Computed values

compound; symmetry; method; result
monoclinic AgW(PO4)2; C2/m; r²SCAN+U; "shear modulus of elasticity 25.8 GPa; modulus of elasticity 63.9 GPa; lateral contraction ratio ν 0.24; density ρ 4.66 g/cm3; B 17.7 GPa; universal anisotropy index A^U 7.6"
NaCuO; I4/mmm; r2SCAN; "shear modulus of elasticity 24.6 GPa; modulus of elasticity 63.8 GPa; lateral contraction ratio ν 0.30; density ρ 3.82 g/cm3; B 51.9 GPa; universal anisotropy index A^U 0.83"
triclinic C9H12BIO5; P-1; r²SCAN+rVV10; "shear modulus of elasticity 6.5 GPa; modulus of elasticity 17.1 GPa; lateral contraction ratio ν 0.31; density ρ 2.04 g/cm3; B 13.7 GPa; universal anisotropy index A^U 4.6"
monoclinic C6H6CuN8O4; P2_1/c; r²SCAN+rVV10; "shear modulus of elasticity 10.2 GPa; modulus of elasticity 26.4 GPa; lateral contraction ratio ν 0.29; density ρ 2.14 g/cm3; B 19.6 GPa; universal anisotropy index A^U 2.5"
tetragonal CrRhPd2; P4/mmm; r2SCAN; "shear modulus of elasticity 83.4 GPa; modulus of elasticity 218 GPa; lateral contraction ratio ν 0.31; density ρ 10.6 g/cm3; B 189 GPa; universal anisotropy index A^U 0.57"
orthorhombic SrSn4Te5; Immm; r²SCAN+rVV10; "shear modulus of elasticity 24.0 GPa; modulus of elasticity 60.9 GPa; lateral contraction ratio ν 0.27; density ρ 6.05 g/cm3; B 44.1 GPa; universal anisotropy index A^U 4.4"
half-Heusler ThNiSn; -; r²SCAN+rVV10; "shear modulus of elasticity 54 GPa; modulus of elasticity 140 GPa"